Calculated properties

monoclinic AgCuFeF6 [C2/c]
functional: r2SCAN+U
energy above hull: 40 meV/atom
density: 4.59 g/cm³

rhombohedral K2ZrW3O12 [R-3m]
functional: r2SCAN
energy above hull: 42 meV/atom
cohesive energy: 6.20 eV/atom
density: 5.36 g/cm³
formation energy with spin-orbit coupling: -2.555 eV/atom

ZrTeS4 [Pmn21]
functional: r2SCAN+rVV10
energy above hull: 106 meV/atom
cohesive energy: 4.32 eV/atom
density: 3.99 g/cm³
formation energy with spin-orbit coupling: -0.846 eV/atom

Mn2Si(P2O7)2 [C2/c]
functional: r2SCAN+U
energy above hull: 0.0 meV/atom
density: 3.07 g/cm³

CsRbLi4Sb2 [Pmm2]
functional: r2SCAN+rVV10
energy above hull: 3 meV/atom
cohesive energy: 2.40 eV/atom
density: 3.35 g/cm³
formation energy with spin-orbit coupling: -0.690 eV/atom

orthorhombic In3BrCl5 [Cmmm]
functional: r2SCAN+rVV10
energy above hull: 77 meV/atom
cohesive energy: 2.95 eV/atom
density: 3.59 g/cm³

LiY2NbO6 [P21/c]
functional: r2SCAN
energy above hull: 37 meV/atom
cohesive energy: 6.67 eV/atom
density: 5.25 g/cm³

rhombohedral IrTe2Cl [R3m]
functional: r2SCAN+rVV10
energy above hull: 150 meV/atom
cohesive energy: 3.89 eV/atom
density: 7.19 g/cm³
formation energy with spin-orbit coupling: -0.390 eV/atom

monoclinic K2PbUTe4 [P2/m]
functional: r2SCAN+rVV10
energy above hull: 0.0 meV/atom
cohesive energy: 3.67 eV/atom
density: 5.83 g/cm³
formation energy with spin-orbit coupling: -1.023 eV/atom

orthorhombic Tl2PbCu(NO2)6 [Fmmm]
functional: r2SCAN+U
energy above hull: 128 meV/atom
density: 5.16 g/cm³
formation energy with spin-orbit coupling: -0.484 eV/atom

rhombohedral Li4CuI5 [R3m]
functional: r2SCAN+rVV10
energy above hull: 17 meV/atom
cohesive energy: 2.90 eV/atom
density: 3.94 g/cm³
formation energy with spin-orbit coupling: -1.099 eV/atom

Cs2CuP [Cmcm]
functional: r2SCAN+rVV10
energy above hull: 0.0 meV/atom
cohesive energy: 2.73 eV/atom
density: 4.70 g/cm³